Simulation summary

We ran r²SCAN on pyrite-type SiN₂ (+2.4% uniaxial strain along [001], other dimensions held) and found that its electron effective mass is 0.62 m₀.

We ran GGA-PBEsol on HgZn3S2Se2 in P3m1 and found that its electron effective mass is 0.08 m₀.

We ran r²SCAN+rVV10 on triclinic C₈H₁₀Cu₂I₃NO₂ in No. 2 and found that its electron effective mass is 6.00 m₀.

When Ac2H4Te in R-3m is calculated with r²SCAN, the electron effective mass is 1.10 m₀.

When trigonal Ge₂PoO₆ in No. 162 is calculated with r²SCAN, the electron effective mass is 0.74 m₀.

When orthorhombic Ca₅Si₂O₁₂S in No. 62 is calculated with r²SCAN, the electron effective mass is 0.58 m₀.

We ran r²SCAN+rVV10 on orthorhombic K₂Se₅ in No. 19 and found that its electron effective mass is 0.90 m₀.

When trigonal MgCuF₆ in No. 149 is calculated with r²SCAN, the electron effective mass is 7.20 m₀.

We ran r²SCAN+rVV10 on rhombohedral SrPbPBr in No. 160 (+0.5% uniaxial strain along [1-100]) and found that its electron effective mass is 0.27 m₀.

We ran r²SCAN on CaNiOTe in P21/m and found that its electron effective mass is 1.20 m₀.

We ran r²SCAN on double perovskite BiLaSr₂O₆ and found that its electron effective mass is 0.65 m₀.

We ran DFT-LDA on rhombohedral ordered Mg₀.₅Zn₀.₅Se in No. 160 and found that its electron effective mass is 0.12 m₀.

We ran optB88-vdW on Sr3Ag2Mg2P4 in P-3m1 and found that its electron effective mass is 0.43 m₀.

We ran r²SCAN+rVV10 on monoclinic PaTl₂KS₄ in No. 10 and found that its electron effective mass is 2.90 m₀.

We ran r²SCAN+rVV10 on orthorhombic AlHg₂RbSe₄ in No. 23 and found that its electron effective mass is 0.25 m₀.

When trigonal MgCu₂K₃Cl₉ in No. 164 is calculated with r²SCAN, the electron effective mass is 0.98 m₀.

When cubic Ag₃AsS₄ in No. 218 is calculated with r²SCAN, the electron effective mass is 0.24 m₀.

When KCeCu2Cl8 in P-1 is calculated with r²SCAN+U, the electron effective mass is 10.00 m₀.

When rhombohedral ZnCd₄STe₄ in No. 160 is calculated with DFT-LDA (remark: doubtful: the gap is so narrow that the bands may be inverted), the electron effective mass is 0.05 m₀.

We ran r²SCAN+U on monoclinic URb₂I₂Br₄ in No. 12 and found that its electron effective mass is 7.70 m₀.

We ran r²SCAN+rVV10 on Rb2N2Cl in C2/m and found that its electron effective mass is 2.60 m₀.

We ran r²SCAN on rhombohedral ordered Hg₀.₂₅Mg₀.₇₅S in No. 160 and found that its electron effective mass is 0.23 m₀.

We ran r²SCAN on Ga2Al2P3Sb in R3m and found that its electron effective mass is 0.19 m₀.

We ran HSE on Sr5N2S2 in C2/m and found that its electron effective mass is 0.31 m₀.

When monoclinic Zr₂Na₄Se₃S₃ in No. 8 is calculated with r²SCAN (remark: doubtful), the electron effective mass is 0.98 m₀.

We ran r²SCAN+rVV10 on tetragonal AsF₅ in No. 87 and found that its electron effective mass is 0.98 m₀.

We ran r²SCAN+rVV10 on SrGeTe3 in P21/c and found that its electron effective mass is 0.55 m₀.

When Ca4Sb6O19 in I23 is calculated with r²SCAN, the electron effective mass is 0.41 m₀.

We ran r²SCAN+U on monoclinic MoMgNa₂O₄ in No. 10 and found that its electron effective mass is 5.50 m₀.

We ran r²SCAN+rVV10 on triclinic C₃₀H₃₀CoF₆N₆O₂ in No. 2 and found that its electron effective mass is 38.00 m₀.

When tetragonal CuBa₂NaO₄ in No. 123 is calculated with r²SCAN, the electron effective mass is 1.10 m₀.

We ran r²SCAN on rhombohedral BiOF in No. 166 and found that its electron effective mass is 0.56 m₀.